First-principles data

| compound | symmetry | case | experimental value | theory | remark | result |
|---|---|---|---|---|---|---|
| La2PdPt4Sb3 | P-4m2 | - | - | r2SCAN | - | platinum 5d occupation number per atom 9.1; DOS-weighted average of E − EF over occupied Pt 5d states -3.57 eV; antimony 5s occupation number per atom 1.5; DOS-weighted average of E − EF over occupied Sb 5s states -10.40 eV; antimony 5p occupation number per atom 3.4; DOS-weighted average of E − EF over occupied Sb 5p states -4.16 eV |
| Y4MgSe7 | Cm | - | - | r2SCAN+rVV10 | - | convex hull distance ΔE_hull 15 meV/atom; cohesive energy 5.23 eV atom⁻¹; density 5.18 g cm⁻³ |
| V7Ge | Pm-3, no. 200 | - | - | r2SCAN | - | ħΩ_p 2.8 eV; ⟨v_F²⟩^(1/2) 0.20 ×10⁶ m/s; DOS at EF summed over both spin channels 1.05 per eV per atom; λ 0.68; transport EPC parameter 0.69; phonon energy at which the cumulative transport electron-phonon coupling reaches half its total 26 meV |
| AuIn | P6_3/mmc, no. 194 | - | AuIn (phase not stated): formation enthalpy = -10.8 kcal/mol (298.15 K) | WC | - | ΔHf -0.14 eV atom⁻¹ |
| BaPb2(BO3)2 | P-3, no. 147 | - | - | HSE06 | - | calculated energy band gap of an isolated layer 4.91 eV |
| BaYCuTe3 | P2_1/m, no. 11 | - | - | r2SCAN+rVV10 | - | electron DOS effective mass 0.83 m₀; conduction-band effective DOS at 300 K 1.9e+19 per cm³; energy difference between the first and second conduction bands 0.44 eV; hole eff. mass 0.77 m₀; m*_DOS,h 1.4 m₀; Nv at 300 K 4e+19 per cm³ |
| Ge15TeO32 | C2, no. 5 | - | - | r2SCANh | - | calculated fundamental gap including spin–orbit effects 2.24 eV; density 6.41 g cm⁻³; decomposition energy (negative if stable) 89 meV/atom |
| AgCuHgSnTe4 | I-4, no. 82 | at 300 K | - | r2SCAN+rVV10 | - | κ_lat (a axis) 1.4 W/(m·K); b-axis lattice thermal conductivity 1.4 W/(m·K); LTC along the c-axis 1.3 W/(m·K) |
| Li5TaO5 | C2/m, no. 12 | Mg_Li, site 4i at 0.29 0 0.15, in the growth that favours it most | - | r2SCAN with HSE06 band edges | further charges may be stable | defect formation energy ΔHD,q (q = +1, EF = EV) -3.62 eV; defect formation energy ΔHD,q (q = 0, EF = EV) 1.08 eV |
| Cu2GeSb2S6 | Cm, no. 8 | - | - | optB86b-vdW | - | density 4.03 g cm⁻³; decomposition energy (negative if stable) 72 meV/atom |
| Mg6SiGe3 | Imma, no. 74 | - | - | SevenNet-l3i5 (machine-learned potential) | - | polycrystalline transverse sound velocity 1.973 km s⁻¹; Debye temperature (elastic) 244.6 K |
| hafnium(IV) sulfide | R-3m, no. 166 | F_S, site 6c at 0 0 0.21, in the growth that favours it most | - | r2SCAN+rVV10 with HSE06 band edges | - | defect formation energy at mid-gap 0.20 eV |
| Na2Fe(SO4)F3 | P2_1/m, no. 11 | - | - | HSE06 | - | calculated Eg (direct) 3.88 eV |
| molybdomenite (lead(II) selenite) | - | n-type conduction | - | r2SCAN+SOC | - | S (900 K, doping 1e+18 cm⁻³) -630 uV/K; S (900 K, doping 1e+19 cm⁻³) -433 uV/K; S (900 K, doping 1e+20 cm⁻³) -246 uV/K; S (900 K, doping 1e+21 cm⁻³) -121 uV/K |
| HfZr3Ni2 | P4mm, no. 99 | - | - | r2SCAN | - | hafnium 5d density of states at the Fermi energy per eV per hafnium atom 0.61; zirconium 4d density of states at the Fermi energy per eV per zirconium atom 0.70; nickel 3d density of states at the Fermi energy per eV per nickel atom 0.48 |
| MgAg2Zn | Fm-3m, no. 225 | - | - | r2SCAN | - | real dielectric function ε1(633 nm) -11; dielectric loss factor ε″ at 633 nm wavelength 2.4 |